AgIn2Ti (space group P4/mmm) by r2SCAN -> λ at the reflectance dip 630 nm, reflectivity at the dip 50 %